r2SCAN+rVV10 run on melt-quenched amorphous BC (atomic ratio B:C = 55:45, 1.719 g/cc) (remark: a learned potential made the glass) finished: specific heat capacity in the harmonic approximation at 100 K = 0.201 J/g·K, specific heat capacity in the harmonic approximation at 150 K = 0.408 J/g·K, specific heat capacity in the harmonic approximation at 200 K = 0.630 J/g·K, specific heat capacity in the harmonic approximation at 250 K = 0.842 J/g·K, specific heat capacity in the harmonic approximation at 300 K = 1.03 J/g·K, specific heat capacity in the harmonic approximation at 400 K = 1.34 J/g·K
r2SCAN+rVV10 run on melt-quenched amorphous In–Ga–Zn–O (19.4 at.% In, 15.3 at.% Ga, 6.6 at.% Zn and 58.7 at.% O) (remark: a learned potential made the glass) finished: specific heat capacity in the harmonic approximation at 100 K = 0.187 J/g·K, specific heat capacity in the harmonic approximation at 150 K = 0.270 J/g·K, specific heat capacity in the harmonic approximation at 200 K = 0.334 J/g·K, specific heat capacity in the harmonic approximation at 250 K = 0.381 J/g·K, specific heat capacity in the harmonic approximation at 300 K = 0.415 J/g·K, specific heat capacity in the harmonic approximation at 400 K = 0.458 J/g·K
r2SCAN+rVV10 run on melt-quenched amorphous Hf–Al–O (26.4 at.% Hf, 8.3 at.% Al and 65.3 at.% O) (remark: a learned potential made the glass) finished: specific heat capacity in the harmonic approximation at 100 K = 0.121 J/g·K, specific heat capacity in the harmonic approximation at 150 K = 0.184 J/g·K, specific heat capacity in the harmonic approximation at 200 K = 0.236 J/g·K, specific heat capacity in the harmonic approximation at 250 K = 0.275 J/g·K, specific heat capacity in the harmonic approximation at 300 K = 0.305 J/g·K, specific heat capacity in the harmonic approximation at 400 K = 0.344 J/g·K
r2SCAN+rVV10 run on melt-quenched amorphous B–Ca–Al–O (24.2 at.% B, 16.5 at.% Ca, 2.6 at.% Al and 56.7 at.% O) (remark: a learned potential made the glass) finished: specific heat capacity in the harmonic approximation at 500 K = 1.03 J/g·K, specific heat capacity in the harmonic approximation at 600 K = 1.09 J/g·K
r2SCAN+rVV10 run on melt-quenched amorphous B–Na–O (30.2 at.% B, 16.3 at.% Na and 53.5 at.% O) (remark: a learned potential made the glass) finished: specific heat capacity in the harmonic approximation at 500 K = 1.22 J/g·K, specific heat capacity in the harmonic approximation at 600 K = 1.30 J/g·K
r2SCAN+rVV10 run on melt-quenched amorphous SiCN:H (29 at.% Si, 36 at.% C, 9 at.% N and 26 at.% H, 1.934 g/cc) (remark: a learned potential made the glass) finished: specific heat capacity in the harmonic approximation at 500 K = 1.22 J/g·K, specific heat capacity in the harmonic approximation at 600 K = 1.32 J/g·K
r2SCAN+rVV10 run on melt-quenched amorphous Zr–Ti–Si–O (13 at.% Zr, 11.7 at.% Ti, 8.7 at.% Si and 66.7 at.% O) (remark: a learned potential made the glass) finished: specific heat capacity in the harmonic approximation at 100 K = 0.212 J/g·K, specific heat capacity in the harmonic approximation at 150 K = 0.337 J/g·K, specific heat capacity in the harmonic approximation at 200 K = 0.436 J/g·K, specific heat capacity in the harmonic approximation at 250 K = 0.513 J/g·K, specific heat capacity in the harmonic approximation at 300 K = 0.572 J/g·K, specific heat capacity in the harmonic approximation at 400 K = 0.652 J/g·K
r2SCAN+rVV10 run on melt-quenched amorphous La–Al–Hf–Y–O–N (27 at.% La, 8.1 at.% Al, 3.9 at.% Hf, 3.9 at.% Y, 38.8 at.% O and 18.3 at.% N) (remark: a learned potential made the glass) finished: specific heat capacity in the harmonic approximation at 500 K = 0.388 J/g·K, specific heat capacity in the harmonic approximation at 600 K = 0.398 J/g·K